Q: What does PET-MAD-S 1.6 (machine-learned potential) give for orthorhombic TiZrSi2 [No. 31]?
A: The conventional cell volume is 130.2 Å³, the number of formula units Z is 2 and the volume per atom is 16.27 Å³.